DFT results

Within r2SCAN+rVV10 with HSE06 band edges, interstitial H in Cu2HgSiTe3Se (Cm) (in the growth that favours it most) is found to have a formation energy for EF in the middle of the band gap of 1.64 eV.
Ni₂Sr₃Ge₄ (C2/m, No. 12) was studied in r2SCAN meta-GGA, where its unscreened Drude plasma frequency ħω_p equals 3.63 eV, its minimum unscreened plasma energy over polarizations equals 0.97 eV, its lowest plasmon energy equals 12.96 eV, its quasi-static Q_LSPR (−ε1/ε2) at 633 nm equals 0.03 and its absorptance averaged over the solar spectrum in the opaque limit equals 51 %.
RuKCsO₄ (P2₁/m, No. 11) was studied in HSE06 hybrid DFT, where its size of the largest magnetic moment inside any ruthenium atomic sphere equals 0.83 Bohr magnetons and its size of the largest magnetic moment inside any oxygen atomic sphere equals 0.18 Bohr magnetons.
GeAsTeS glass (atomic ratio Ge:As:Te:S = 40:10:43:7) was studied in r2SCAN+rVV10 (remark: a learned potential made the glass), where its density ρ equals 5.17 g/cm³.
Within strained cells' stresses (r2SCAN+rVV10), InBiTe (Pnma, No. 62) is found to have an AMSET input longitudinal modulus of 45 GPa.
Within HISS, TaMoN2 (Pmm2) (Pmm2 order with 33% unlike pairs) is found to have a calculated electronic band gap of 0.0 eV.
Al₄S₄TeSe (Cm, No. 8) (-1.5% isotropic strain within the (100) plane) was studied in HSE06+D3(BJ), where its volume equals 21 Å^3/atom.
Within r2SCAN meta-GGA, Al₅P₃Se₃ (Pmm2, No. 25) (remark: signs depend on the cell's orientation) is found to have a d15 coefficient of 1.6 pC/N, a d24 coefficient of 4.9 pC/N, a d31 coefficient of 0.2 pC/N, a d32 coefficient of 1.0 pC/N and a d33 coefficient of -0.4 pC/N.
SnMgBa (Pnma, No. 62) was studied in r2SCAN shifted to the HSE06 gap, where its na(589 nm) equals 4.43, its index of refraction along b at a wavelength of 589 nm equals 3.64 and its real part of the refractive index for E ∥ c at 589 nm equals 4.19.
Ca3Pa2ZrN6 (C2/m) was studied in r2SCAN meta-GGA, where its ρλ product along the least favorable axis equals 32.5 ×10⁻¹⁶ Ω m².
Within HSE06 hybrid DFT, fluorine substituting for oxygen (FO) in gamma-TeO₂ (site at 0.17 0.25 0.22, multiplicity 4, Wyckoff letter a) is found to have a transition level ε(+1/-1) measured from the VBM of 2.85 eV and a transition level ε(+1/-1) measured down from the CBM of 1.40 eV.
Within r2SCAN meta-GGA, Sn₄ZnPd₃Ba₂ (P-4m2, No. 115) is found to have a minimum palladium–tin bond distance d_min of 2.73 Å, a minimum zinc–tin bond distance d_min of 2.75 Å and a minimum barium–tin bond distance d_min of 3.59 Å.
Zn₄Ag₅Mg (P4/mmm, No. 123) was studied in r2SCAN meta-GGA (remark: metallic, and in good metals electrons carry most of the heat), where its bulk-to-shear modulus ratio equals 3.26, its longitudinal wave velocity equals 4.00 km/s, its transverse wave speed cT equals 1.86 km/s, its average speed of sound equals 2.10 km/s, its TD equals 248 K and its minimum phonon thermal conductivity equals 0.68 W/(m K).
SnAl₂Y (P4/mmm, No. 123) was studied in r2SCAN meta-GGA, where its heat of formation equals -0.4 eV/atom.
Cl substituting for O in GdVO4 (I41/a) (1 in 16) was studied in HSE12, where its calculated ε(lowest unoccupied) − ε(highest occupied) equals 3.437 eV, its total spin moment ms of the cell equals 29 Bohr magnetons and its largest atomic spin magnetic moment equals 6.950 Bohr magnetons.
Ga on Sb's site next to Zn on Ga's site in zinc-blende GaSb (F-43m) was studied in HSE06 hybrid DFT (remark: shallow levels aren't counted), where its highest stable charge state equals -1 e and its lowest stable charge state equals -2 e.
a BiCu₂Ba₇(110) slab (Cmc2₁, No. 36) was studied in r2SCAN meta-GGA (remark: on (110), with the saddle 0.66 eV below the gas), where its dissociative adsorption barrier of gas-phase N₂ (r2SCAN) equals 0.00 eV.
Within r2SCAN meta-GGA, Al₂SrO₄ (Pnma, No. 62) is found to have an effective mass of holes in the a direction of 0.94 m0, a hole effective mass along the c axis of 3.3 m0 and a hole effective mass along the b axis of 3.7 m0.
Within r2SCAN+rVV10, Sn₂Hg₃Rb₂S₈ (P2₁/c, No. 14) is found to have an elastic stiffness C11 of 43.9 GPa, an elastic stiffness C12 of 17.4 GPa, an elastic stiffness C13 of 11.6 GPa, an elastic stiffness C22 of 33.9 GPa, an elastic stiffness C23 of 9.7 GPa and an elastic stiffness C33 of 30.5 GPa.
Within r2SCAN+U, FeY₂O₅ (Pnma, No. 62) (at T = 600 K) is found to have a cubic anharmonic force as a percentage of the harmonic force at classical thermal displacements of 23, a four-phonon share of heat-carrying phonon scattering in per cent of 7 and a coherence contribution to lattice thermal conductivity in percent of 21.
Carbon substituting for phosphorus (CP) in Ca₄GeP₄ (P4₂/nmc, No. 137) (growth conditions giving the lowest defect formation energy) was studied in r2SCAN with HSE06 band edges (remark: further charges may be stable), where its formation energy for EF in the middle of the band gap equals 3.08 eV.
Li3Cr2TiO6 (P-1) was studied in r2SCAN+U, where its minimum titanium–oxygen bond distance d_min equals 1.99 Å, its minimum chromium–oxygen bond distance d_min equals 2.00 Å and its minimum lithium–oxygen bond distance d_min equals 2.04 Å.
Cu₃Pd₂La (Cmmm, No. 65) was studied in r2SCAN meta-GGA, where its ρλ product along the least favorable axis equals 27.4 ×10⁻¹⁶ Ω m².
Within r2SCAN+D3(BJ), TaZr₃Te₈ (R-3m, No. 166) is found to have a lattice parameter along the a axis of 7.787 Å and a length of lattice vector c of 21.00 Å.
P4mm BaTiO₃ (100) on top of I4/mmm Rb₂HgO₂ (001), lattice match 2 was studied in r2SCAN+rVV10 with HSE06 band edges, where its hole barrier from the film into the substrate equals -1.84 eV and its electron barrier from the substrate into the film equals -1.95 eV.
Within r2SCAN+U, K2CuV2O8 (P21) (remark: the magnetic order is undecided) is found to have a magnetization M of 0.1 μ_B/atom.
Pt₃CoY₂Si₄ (P-4m2, No. 115) was studied in r2SCAN meta-GGA, where its mean Bader effective charge QB of Y equals 1.80 e, its mean Bader effective charge QB of Co equals -0.23 e, its mean Bader effective charge QB of Pt equals -2.22 e and its mean Bader effective charge QB of Si equals 0.82 e.
Hf₂N (P4₂/mnm, No. 136) was studied in r2SCAN meta-GGA, where its heat of formation equals -1.3 eV/atom.
Within r2SCAN with HSE06's shift, Zr–Sr–O–N glass (26.5 at.% Zr, 17 at.% Sr, 29.4 at.% O and 27.1 at.% N) (remark: a learned potential made the glass) is found to have a calculated Eg (Tauc) of 3.038 eV and an index of refraction at 633 nm of 2.304.
Al₄Zn₇Ag₄GeTe₁₆ (P-4, No. 81) was studied in HSEsol, where its volume equals 29 Å^3/atom.
Au₂Sr₃ (R-3, No. 148) was studied in r2SCAN meta-GGA, where its width of the hyperbolic frequency range equals 0.00 eV and its absorptive part ε2 of the interband dielectric function averaged from 800 to 2500 nm equals 32.
a Ga₂Ag₂TeS₃(001) slab (C2, No. 5) (terminated by S over Ga, from the bulk band edges) was studied in r2SCAN meta-GGA, where its VBM depth below vacuum equals 6.0 eV.